Calculated properties

Ba₄BiPO [I4mm, #107] was studied in HSE06 + spin-orbit coupling, where its undoped Seebeck coefficient with scattering by density of states (600 K) equals -156 μV/K and its undoped Seebeck coefficient with scattering by density of states (900 K) equals -126 μV/K.
Within r2SCAN+rVV10, the (001) surface plane of ordered ZnSnAs₁.₅P₀.₅ [C2, #5] is found to have a surface energy of 0.81 J/m2.